CuAl6 in I4/mmm | SevenNet-0 (machine-learned potential) | cell volume V: 219.2 Å³ | number of atoms in the cell: 14
zinc blende ZnSe in F-43m | GGA-PBEsol | unit cell volume: 178.4 Å³ | number of formula units Z: 4
KVMoO6 in Cm | r²SCAN+rVV10 | unit cell volume: 256.0 Å³ | number of atoms in the cell: 18
Cu in R-3m | EAM (force field) | volume of the unit cell (hexagonal axes, 9 atoms): 106.0 Å³
Mn2Fe2Co in Cm | PET-OMat-S (machine-learned potential) | conventional cell volume (Z = 2): 107.7 Å³
SeO3 in P6322 | GGA-PBEsol | unit cell volume: 74.77 Å³ | number of atoms in the cell: 8 | volume per atom: 9.346 Å³
ScGaAl2 in P4/mmm | r²SCAN | conventional cell volume (Z = 1): 67.28 Å³ | volume per atom: 16.82 Å³
Cs6NaSbTe in P-6 | r²SCAN | unit-cell volume (Z = 1): 550.5 Å³ | volume per atom: 61.17 Å³
PbV2O6 in P-31m | r²SCAN | volume of the unit cell: 113.8 Å³ | number of atoms in the cell: 9 | volume per atom: 12.64 Å³
V6GaAl in Pm-3 | GGA-PBE | conventional cell volume: 110.2 Å³ | number of formula units Z: 1 | volume per atom: 13.78 Å³
Ti2BC in Pmma | r²SCAN | volume of the unit cell (32 atoms): 340.2 Å³
ZrPtSSe3 in Cm | r²SCAN+D3(BJ) | volume of the unit cell: 271.4 Å³ | number of formula units Z: 2
Tb7PtI12 in R-3 | r²SCAN+rVV10 | volume of the unit cell (hexagonal axes): 2189 Å³ | number of atoms in the cell: 60 | volume per atom: 36.49 Å³
Sr2CoPdO4 in P2/m | r²SCAN+U | volume of the conventional unit cell (Z = 1): 110.4 Å³ | volume per atom: 13.80 Å³
Mg3Ca in Fm-3m | vdW-DF-cx | cell volume V (16 atoms): 411.3 Å³
CuPt-ordered InGaAs2 | MACE-MPA-0 (machine-learned potential) | unit-cell volume (hexagonal axes): 321.9 Å³ | number of atoms in the cell: 12